Computed values

| formula | space group | system | functional | remark | result |
|---|---|---|---|---|---|
| CuLaBaTeS2 | Cmcm, No. 63 | free carriers (electrons) | r2SCAN with spin–orbit coupling | - | Seebeck coefficient (1e+18 cm⁻³ doping, 300 K) -474 μV/K; Seebeck coefficient (1e+19 cm⁻³ doping, 300 K) -278 μV/K; Seebeck coefficient (1e+20 cm⁻³ doping, 300 K) -107 μV/K; Seebeck coefficient (1e+21 cm⁻³ doping, 300 K) -25 μV/K |
| gallium niobate | C2/m, No. 12 | holes | HSE06 with spin–orbit coupling | - | Seebeck coefficient (1e+18 cm⁻³ doping, 300 K) 745 μV/K; Seebeck coefficient (1e+19 cm⁻³ doping, 300 K) 547 μV/K; Seebeck coefficient (1e+20 cm⁻³ doping, 300 K) 348 μV/K; Seebeck coefficient (1e+21 cm⁻³ doping, 300 K) 151 μV/K |
| HgP2 (mercury phosphide) | R3m, No. 160 | free carriers (electrons) | r2SCAN with spin–orbit coupling | The undoped crystal's own electrons and holes change the coefficient by 10 μV/K or more up to 10¹⁸ per cm³ at 600 K and up to 10¹⁹ at 900 K, and the second set's often at heavier doping and lower temperature too. Those values hang on the gap, and on giving electrons and holes the same relaxation time. r2SCAN usually makes a gap too narrow. HSE06 gives these bands a gap of 0.66 eV | Seebeck coefficient (1e+18 cm⁻³ doping, 300 K) -474 μV/K; Seebeck coefficient (1e+19 cm⁻³ doping, 300 K) -286 μV/K; Seebeck coefficient (1e+20 cm⁻³ doping, 300 K) -133 μV/K; Seebeck coefficient (1e+21 cm⁻³ doping, 300 K) -40 μV/K |
| vacancy-ordered double perovskite rubidium hexabromostannate | - | holes | r2SCAN with spin–orbit coupling | - | Seebeck coefficient (1e+18 cm⁻³ doping, 300 K) 612 μV/K; Seebeck coefficient (1e+19 cm⁻³ doping, 300 K) 415 μV/K; Seebeck coefficient (1e+20 cm⁻³ doping, 300 K) 231 μV/K; Seebeck coefficient (1e+21 cm⁻³ doping, 300 K) 100 μV/K |
| TiTaP3O12 | R3c, No. 161 | holes | r2SCAN with spin–orbit coupling | The holes are so heavy that they may hop rather than move in bands, which the calculation assumes | Seebeck coefficient (1e+18 cm⁻³ doping, 300 K) 717 μV/K; Seebeck coefficient (1e+19 cm⁻³ doping, 300 K) 519 μV/K; Seebeck coefficient (1e+20 cm⁻³ doping, 300 K) 324 μV/K; Seebeck coefficient (1e+21 cm⁻³ doping, 300 K) 140 μV/K |
| cadmium diarsenide | I4122, No. 98 | free carriers (electrons) | HSE06 with spin–orbit coupling | - | Seebeck coefficient (1e+18 cm⁻³ doping, 300 K) -347 μV/K; Seebeck coefficient (1e+19 cm⁻³ doping, 300 K) -169 μV/K; Seebeck coefficient (1e+20 cm⁻³ doping, 300 K) -59 μV/K |
| Y2SiP4O15 | P21212, No. 18 | holes | HSE06 with spin–orbit coupling | - | Seebeck coefficient (1e+18 cm⁻³ doping, 300 K) 668 μV/K; Seebeck coefficient (1e+19 cm⁻³ doping, 300 K) 470 μV/K; Seebeck coefficient (1e+20 cm⁻³ doping, 300 K) 272 μV/K; Seebeck coefficient (1e+21 cm⁻³ doping, 300 K) 89 μV/K |
| rock-salt InN | Fm-3m | holes | HSE06 with spin–orbit coupling | - | Seebeck coefficient (1e+18 cm⁻³ doping, 300 K) 771 μV/K; Seebeck coefficient (1e+19 cm⁻³ doping, 300 K) 573 μV/K; Seebeck coefficient (1e+20 cm⁻³ doping, 300 K) 374 μV/K; Seebeck coefficient (1e+21 cm⁻³ doping, 300 K) 176 μV/K |
| BaNH11B2 | Pnma, No. 62 | free carriers (electrons) | r2SCAN with spin–orbit coupling | - | Seebeck coefficient (1e+18 cm⁻³ doping, 300 K) -670 μV/K; Seebeck coefficient (1e+19 cm⁻³ doping, 300 K) -473 μV/K; Seebeck coefficient (1e+20 cm⁻³ doping, 300 K) -278 μV/K; Seebeck coefficient (1e+21 cm⁻³ doping, 300 K) -99 μV/K |
| CaGaO4B | Ccc2, No. 37 | free carriers (electrons) | r2SCAN with spin–orbit coupling | - | Seebeck coefficient (1e+18 cm⁻³ doping, 300 K) -409 μV/K; Seebeck coefficient (1e+19 cm⁻³ doping, 300 K) -217 μV/K; Seebeck coefficient (1e+20 cm⁻³ doping, 300 K) -71 μV/K |
| SnBaGeO5 | C2/c, No. 15 | holes | r2SCAN with spin–orbit coupling | - | Seebeck coefficient (1e+18 cm⁻³ doping, 300 K) 708 μV/K; Seebeck coefficient (1e+19 cm⁻³ doping, 300 K) 510 μV/K; Seebeck coefficient (1e+20 cm⁻³ doping, 300 K) 312 μV/K; Seebeck coefficient (1e+21 cm⁻³ doping, 300 K) 118 μV/K |
| ZnInGaSe2S2 | P1 | electrons | r2SCAN with spin–orbit coupling | - | Seebeck coefficient (1e+18 cm⁻³ doping, 300 K) -290 μV/K; Seebeck coefficient (1e+19 cm⁻³ doping, 300 K) -119 μV/K; Seebeck coefficient (1e+20 cm⁻³ doping, 300 K) -32 μV/K |
| SnHgCu2SeS3 | Cm, No. 8 | free carriers (electrons) | r2SCAN with spin–orbit coupling | The undoped crystal's own electrons and holes change the coefficient by 10 μV/K or more up to 10¹⁸ per cm³ at 300 K, up to 10¹⁹ at 600 K and up to 10¹⁹ at 900 K, and the second set's often at heavier doping and lower temperature too. Those values hang on the gap, and on giving electrons and holes the same relaxation time. r2SCAN usually makes a gap too narrow. HSE06 gives these bands a gap of 0.62 eV | Seebeck coefficient (1e+18 cm⁻³ doping, 300 K) -85 μV/K; Seebeck coefficient (1e+19 cm⁻³ doping, 300 K) -64 μV/K; Seebeck coefficient (1e+20 cm⁻³ doping, 300 K) -35 μV/K |
| actinium bromide | P63/m, No. 176 | free carriers (electrons) | r2SCAN with spin–orbit coupling | - | Seebeck coefficient (1e+18 cm⁻³ doping, 300 K) -459 μV/K; Seebeck coefficient (1e+19 cm⁻³ doping, 300 K) -264 μV/K; Seebeck coefficient (1e+20 cm⁻³ doping, 300 K) -100 μV/K; Seebeck coefficient (1e+21 cm⁻³ doping, 300 K) -21 μV/K |
| Sr3Nb2O8 (strontium niobium oxide) | R-3m, No. 166 | holes | r2SCAN with spin–orbit coupling | - | Seebeck coefficient (1e+18 cm⁻³ doping, 300 K) 766 μV/K; Seebeck coefficient (1e+19 cm⁻³ doping, 300 K) 568 μV/K; Seebeck coefficient (1e+20 cm⁻³ doping, 300 K) 370 μV/K; Seebeck coefficient (1e+21 cm⁻³ doping, 300 K) 177 μV/K |
| SrRh2P4O14 | P-1, No. 2 | holes | r2SCAN with spin–orbit coupling | - | Seebeck coefficient (1e+18 cm⁻³ doping, 300 K) 686 μV/K; Seebeck coefficient (1e+19 cm⁻³ doping, 300 K) 488 μV/K; Seebeck coefficient (1e+20 cm⁻³ doping, 300 K) 290 μV/K; Seebeck coefficient (1e+21 cm⁻³ doping, 300 K) 95 μV/K |
| Y11Nb3O24 | P1 | holes | r2SCAN with spin–orbit coupling | The holes are so heavy that they may hop rather than move in bands, which the calculation assumes | Seebeck coefficient (1e+18 cm⁻³ doping, 300 K) 742 μV/K; Seebeck coefficient (1e+19 cm⁻³ doping, 300 K) 543 μV/K; Seebeck coefficient (1e+20 cm⁻³ doping, 300 K) 345 μV/K; Seebeck coefficient (1e+21 cm⁻³ doping, 300 K) 143 μV/K |
| Na2ZrSe3 | C2/m | holes | r2SCAN with spin–orbit coupling | - | Seebeck coefficient (1e+18 cm⁻³ doping, 300 K) 468 μV/K; Seebeck coefficient (1e+19 cm⁻³ doping, 300 K) 276 μV/K; Seebeck coefficient (1e+20 cm⁻³ doping, 300 K) 122 μV/K; Seebeck coefficient (1e+21 cm⁻³ doping, 300 K) 51 μV/K |
| ZnBeSe2 (zinc beryllium selenide) | P-4m2, No. 115 | free carriers (electrons) | HSE06 with spin–orbit coupling | - | Seebeck coefficient (1e+18 cm⁻³ doping, 300 K) -406 μV/K; Seebeck coefficient (1e+19 cm⁻³ doping, 300 K) -232 μV/K; Seebeck coefficient (1e+20 cm⁻³ doping, 300 K) -114 μV/K; Seebeck coefficient (1e+21 cm⁻³ doping, 300 K) -35 μV/K |
| Ba2TiS4 (barium titanium sulfide) | Pnma, No. 62 | holes | HSE06 with spin–orbit coupling | - | Seebeck coefficient (1e+18 cm⁻³ doping, 300 K) 542 μV/K; Seebeck coefficient (1e+19 cm⁻³ doping, 300 K) 347 μV/K; Seebeck coefficient (1e+20 cm⁻³ doping, 300 K) 180 μV/K; Seebeck coefficient (1e+21 cm⁻³ doping, 300 K) 85 μV/K |
| Lu2MgGe2 | P4/mbm | holes | HSE06 with spin–orbit coupling | - | Seebeck coefficient (1e+18 cm⁻³ doping, 300 K) 3 μV/K; Seebeck coefficient (1e+19 cm⁻³ doping, 300 K) 3 μV/K; Seebeck coefficient (1e+20 cm⁻³ doping, 300 K) 3 μV/K; Seebeck coefficient (1e+21 cm⁻³ doping, 300 K) 2 μV/K |
| GST124 | Pbam, No. 55 | free carriers (electrons) | r2SCAN with spin–orbit coupling | The undoped crystal's own electrons and holes change the coefficient by 10 μV/K or more up to 10¹⁸ per cm³ at 300 K, up to 10¹⁹ at 600 K and up to 10²⁰ at 900 K, and the second set's often at heavier doping and lower temperature too. Those values hang on the gap, and on giving electrons and holes the same relaxation time. r2SCAN usually makes a gap too narrow. HSE06 gives these bands a gap of 0.38 eV | Seebeck coefficient (1e+18 cm⁻³ doping, 300 K) -237 μV/K; Seebeck coefficient (1e+19 cm⁻³ doping, 300 K) -233 μV/K; Seebeck coefficient (1e+20 cm⁻³ doping, 300 K) -94 μV/K; Seebeck coefficient (1e+21 cm⁻³ doping, 300 K) -41 μV/K |
| zircon dysprosium vanadate | - | holes | r2SCAN with spin–orbit coupling | - | Seebeck coefficient (1e+18 cm⁻³ doping, 300 K) 725 μV/K; Seebeck coefficient (1e+19 cm⁻³ doping, 300 K) 527 μV/K; Seebeck coefficient (1e+20 cm⁻³ doping, 300 K) 330 μV/K; Seebeck coefficient (1e+21 cm⁻³ doping, 300 K) 152 μV/K |
| bismuth oxytelluride | I4/mmm, No. 139 | free carriers (electrons) | r2SCAN with spin–orbit coupling | The undoped crystal's own electrons and holes change the coefficient by 10 μV/K or more up to 10¹⁹ per cm³ at 300 K, up to 10²⁰ at 600 K and up to 10²⁰ at 900 K, and the second set's often at heavier doping and lower temperature too. Those values, of which some even have their sign reversed, hang on the overlap, and on giving electrons and holes the same relaxation time. r2SCAN can close a real gap. HSE06 gives these bands a gap of 0.05 eV | Seebeck coefficient (1e+18 cm⁻³ doping, 300 K) 17 μV/K; Seebeck coefficient (1e+19 cm⁻³ doping, 300 K) 6 μV/K; Seebeck coefficient (1e+20 cm⁻³ doping, 300 K) -58 μV/K; Seebeck coefficient (1e+21 cm⁻³ doping, 300 K) -22 μV/K |
| AlTa3P6O24 | R3, No. 146 | holes | r2SCAN with spin–orbit coupling | The holes are so heavy that they may hop rather than move in bands, which the calculation assumes | Seebeck coefficient (1e+18 cm⁻³ doping, 300 K) 712 μV/K; Seebeck coefficient (1e+19 cm⁻³ doping, 300 K) 514 μV/K; Seebeck coefficient (1e+20 cm⁻³ doping, 300 K) 320 μV/K; Seebeck coefficient (1e+21 cm⁻³ doping, 300 K) 147 μV/K |
| CaMgGe2O6 | C2/c | holes | HSE06 with spin–orbit coupling | - | Seebeck coefficient (1e+18 cm⁻³ doping, 300 K) 673 μV/K; Seebeck coefficient (1e+19 cm⁻³ doping, 300 K) 475 μV/K; Seebeck coefficient (1e+20 cm⁻³ doping, 300 K) 281 μV/K; Seebeck coefficient (1e+21 cm⁻³ doping, 300 K) 115 μV/K |
| Rb2Te5 (rubidium telluride) | C2/m, No. 12 | holes | HSE06 with spin–orbit coupling | - | Seebeck coefficient (1e+18 cm⁻³ doping, 300 K) 380 μV/K; Seebeck coefficient (1e+19 cm⁻³ doping, 300 K) 192 μV/K; Seebeck coefficient (1e+20 cm⁻³ doping, 300 K) 66 μV/K; Seebeck coefficient (1e+21 cm⁻³ doping, 300 K) 54 μV/K |
| sodium orthoborate | P21/c, No. 14 | holes | r2SCAN with spin–orbit coupling | The holes are so heavy that they may hop rather than move in bands, which the calculation assumes | Seebeck coefficient (1e+18 cm⁻³ doping, 300 K) 768 μV/K; Seebeck coefficient (1e+19 cm⁻³ doping, 300 K) 570 μV/K; Seebeck coefficient (1e+20 cm⁻³ doping, 300 K) 372 μV/K; Seebeck coefficient (1e+21 cm⁻³ doping, 300 K) 180 μV/K |
| MgH4C4O6 | C2/c | holes | r2SCAN with spin–orbit coupling | The holes are so heavy that they may hop rather than move in bands, which the calculation assumes | Seebeck coefficient (1e+18 cm⁻³ doping, 300 K) 741 μV/K; Seebeck coefficient (1e+19 cm⁻³ doping, 300 K) 543 μV/K; Seebeck coefficient (1e+20 cm⁻³ doping, 300 K) 344 μV/K; Seebeck coefficient (1e+21 cm⁻³ doping, 300 K) 143 μV/K |
| CdGeO3 ilmenite | R-3 | holes | HSE06 with spin–orbit coupling | - | Seebeck coefficient (1e+18 cm⁻³ doping, 300 K) 805 μV/K; Seebeck coefficient (1e+19 cm⁻³ doping, 300 K) 607 μV/K; Seebeck coefficient (1e+20 cm⁻³ doping, 300 K) 409 μV/K; Seebeck coefficient (1e+21 cm⁻³ doping, 300 K) 219 μV/K |
| CdSiAsP | I212121 | holes | HSE06 with spin–orbit coupling | - | Seebeck coefficient (1e+18 cm⁻³ doping, 300 K) 396 μV/K; Seebeck coefficient (1e+19 cm⁻³ doping, 300 K) 223 μV/K; Seebeck coefficient (1e+20 cm⁻³ doping, 300 K) 128 μV/K; Seebeck coefficient (1e+21 cm⁻³ doping, 300 K) 68 μV/K |
| zinc tantalate | Imm2, No. 44 | free carriers (electrons) | HSE06 with spin–orbit coupling | - | Seebeck coefficient (1e+18 cm⁻³ doping, 300 K) -578 μV/K; Seebeck coefficient (1e+19 cm⁻³ doping, 300 K) -385 μV/K; Seebeck coefficient (1e+20 cm⁻³ doping, 300 K) -222 μV/K; Seebeck coefficient (1e+21 cm⁻³ doping, 300 K) -69 μV/K |